DFT results

Boltzmann equation in r2SCAN+U predicts that BiNiO4 in I41md (remark: without scattering by spins) has a lattice thermal conductivity anisotropy κ_max/κ_min at 300 K (r2SCAN+U, BTE) of 1.56, a lowest directional κL at 300 K (r2SCAN+U, phonon BTE) of 6.53 W m⁻¹ K⁻¹, a κl,avg (300 K, phonon BTE, r2SCAN+U) of 7.74 W m⁻¹ K⁻¹ and an average κ_lat (r2SCAN+U, 300 K, grain size 50 nm) of 4.3 W m⁻¹ K⁻¹.